First-principles data

formula & symmetry & method & unit cell volume (Z = 1) [Å³] & volume per atom [Å³] \\
\hline
HfZr2MoN4 & Pmm2 & r2SCAN & 91.91 & 11.49 \\